Calculated properties

tribarium tungstate [R-3] | r2SCAN meta-GGA | mean on site force constant (Ba): 109 N/m | mean on site force constant (W): 534 N/m | mean on site force constant (O): 163 N/m
CaGeTe2 [Pm] | r2SCAN+rVV10 | energy of formation: -1.0 eV per atom
Ga3Y6O2 [I4/mmm] | r2SCAN+rVV10 | bulk modulus: 80 GPa
ordered Hf0.5Ti0.5N [P4/mmm] | r2SCAN meta-GGA | volume: 11 Å³ per atom
PdCu2K3Br9 [P-3m1] | r2SCAN+U+rVV10 | colour CIELAB (L*): 63 | colour CIELAB (a*): -3 | colour CIELAB (b*): 46 | colour CIELAB (C*): 46
Al5InN6 [P31m] | r2SCAN meta-GGA | calculated band gap: 3.6 eV
Mo4AmK5O16 [P2/m] | r2SCAN meta-GGA | electrons per atom (filled shells, Mo 4d): 3.4 | band centre from the valence band top (filled shells, Mo 4d): -5.36 eV | electrons per atom (filled shells, O 2p): 4.8 | band centre from the valence band top (filled shells, O 2p): -3.68 eV
hexagonal-diamond germanium, hole transport | r2SCAN+SOC (remark: The undoped crystal's own electrons and holes change the coefficient by 10 μV/K or more up to 10¹⁹ per cm³ at 300 K, up to 10¹⁹ at 600 K and up to 10²⁰ at 900 K, and the second set's often at heavier doping and lower temperature too. Those values, of which some even have their sign reversed, hang on the gap, and on giving electrons and holes the same relaxation time. r2SCAN can close a real gap. HSE06 gives these bands a gap of 0.29 eV) | Seebeck coefficient at 300 K (doping 1e+18 per cm³): -32 μV/K | Seebeck coefficient at 300 K (doping 1e+19 per cm³): 120 μV/K | Seebeck coefficient at 300 K (doping 1e+20 per cm³): 67 μV/K
Zn3TeS2 [I2_12_12_1], biaxially strained by +1% in the (001) plane | r2SCAN meta-GGA | lowest optical phonon at the zone centre (negative if imaginary): 53.15 cm⁻¹ | mean electronic relative permittivity: 8.387 | long-wavelength refractive index (mean over directions): 2.896
CrAg3Au12 [P4/mmm] | r2SCAN meta-GGA | states at the Fermi level per eV per atom of its element (Cr 3d): 0.43 | states at the Fermi level per eV per atom of its element (Ag 4d): 0.038 | states at the Fermi level per eV per atom of its element (Au 5d): 0.089
VTa3C2Si2 [Pm] | SevenNet-l3i5 (machine-learned potential) | shear modulus (Hill average): 70.52 GPa | Young's modulus (Hill average): 186.5 GPa | Poisson's ratio (Hill average): 0.322 | longitudinal speed of sound in a polycrystal: 5.071 km/s | transverse speed of sound in a polycrystal: 2.597 km/s | elastic Debye temperature: 364.8 K
RuYGe2 [Immm] | r2SCAN meta-GGA | unscreened plasma energy of free electrons: 3.36 eV | least unscreened plasma energy over polarisations: 2.17 eV | lowest plasmon: 17.52 eV | sunlight absorbed by an opaque piece: 48 % | daylight through a 10 nm film: 33 % | width of hyperbolic range: 0.00 eV
PON3F2 [P-1] | r2SCAN+rVV10 | energy above hull: 321 meV/atom | cohesive energy: 4.38 eV/atom | density: 2.27 g/cm³
Au3Zr2Mg [P4/mmm] | DFT (PBEsol) | lattice constant a: 3.084 Å | lattice constant c: 11.58 Å | density: 12.03 g/cm³ | mean distance to the nearest neighbour: 2.890 Å
Ba2GeSbSe5 [Cmc21] | r2SCAN+rVV10 | field gradient Vzz (Ge): -6.04 ×10²¹ V/m² | field gradient's asymmetry (Ge): 0.66 | quadrupole coupling size (Ge): 28.6 MHz | highest NQR line (Ge): 4.60 MHz | field gradient Vzz (Sb): -16.0 ×10²¹ V/m² | field gradient's asymmetry (Sb): 0.31
BiLa4TeS2 [Imma] | r2SCAN+rVV10 | states at Fermi level with spin-orbit coupling: 0.51 per eV per atom
Cs2Ge2SiO7 [P1] | r2SCAN+rVV10 | net moment: 0.0 μB per atom
Bi2NdO4I [P4/mmm], vacancy on the Nd sublattice (VNd) | r2SCAN with HSE06 band edges (remark: 4f levels left out) | transition level above valence band (-2/-3): 0.58 eV | transition level below conduction band (-2/-3): 1.46 eV
ordered MgHf0.5Zr0.5Rh2 [P4/mmm] | DFT (PBEsol) | elastic constant C33: 248.3 GPa | elastic constant C44: 78.03 GPa | Poisson's ratio (Hill average): 0.318 | longitudinal speed of sound in a polycrystal: 5.225 km/s | transverse speed of sound in a polycrystal: 2.700 km/s | elastic Debye temperature: 359.1 K
Sn2SeS3 [Pm], electrons | HSE06+SOC | Seebeck coefficient at 600 K (doping 1e+18 per cm³): -639 μV/K | Seebeck coefficient at 600 K (doping 1e+19 per cm³): -441 μV/K | Seebeck coefficient at 600 K (doping 1e+20 per cm³): -249 μV/K | Seebeck coefficient at 600 K (doping 1e+21 per cm³): -88 μV/K
PdMg2 [Fd-3m] | r2SCAN+rVV10 | density: 4.78 g/cm³ | energy above competing phases: -5 meV/atom | cohesive energy: 3.20 eV/atom | states at Fermi level: 0.37 per eV per atom
Pt4ZnGa3Ge4 [P-43m] | r2SCAN meta-GGA | energy of formation: -0.5 eV per atom
Ir2Mo(210) surface [Pnma] | r2SCAN meta-GGA | work function: 5.0 eV
ZrTi3In2N2 [P3m1] | r2SCAN meta-GGA (remark: metallic, and in good metals electrons carry most of the heat) | bulk over shear modulus: 1.53 | longitudinal sound speed: 6.40 km/s | transverse sound speed: 3.79 km/s | mean sound speed: 4.20 km/s | Debye temperature: 505 K | minimum lattice thermal conductivity: 1.3 W/(m K)